DFT results

compound & symmetry & theory & result \\
\hline
Co2Mn4O11 & P-1 & DFT (r2SCAN) & cell volume (Z = 2) 306.3 Å³; volume per atom 9.010 Å³ \\
BaSr2AlO & P4/mmm & revTPSS & cell volume 145.3 Å³; number of atoms in the cell 5 \\
K$_{2}$C$_{2}$ & #62 & DFT (r2SCAN) & cell volume 381.4 Å³; number of atoms in the cell 16; volume per atom 23.84 Å³ \\
Hf$_{3}$Zr$_{3}$CrBi$_{2}$ & #189 & DFT (r2SCAN) & cell volume (Z = 1) 201.2 Å³; volume per atom 22.35 Å³ \\